Simulation summary

When hole-type charge carriers in hexagonal La3AgSiS7 (P63, no. 173) is calculated with r2SCAN with spin–orbit coupling, the largest ratio of power factor to scattering time at 300 K is 7.1 ×10¹⁰ W/(m K² s), the largest ratio of power factor to scattering time at 600 K is 10 ×10¹⁰ W/(m K² s) and the largest ratio of power factor to scattering time at 900 K is 12 ×10¹⁰ W/(m K² s). We ran r2SCAN+rVV10 on PHF4 (P21/c) and found that its hull distance is 24 meV/atom, its crystal binding energy relative to isolated atoms is 3.85 eV/atom and its mass per unit volume is 2.54 g/cm³. We ran r2SCAN+rVV10 on monoclinic C16H12ClNO2S (Cc, no. 9) and found that its conduction-band effective mass is 18.00 m0. We ran r2SCAN+U on rhombohedral MnHf4(PO4)6 (R-3, no. 148) and found that its hole effective mass in the ab plane is 4.5 m0 and its c-axis hole effective mass is 4.2 m0.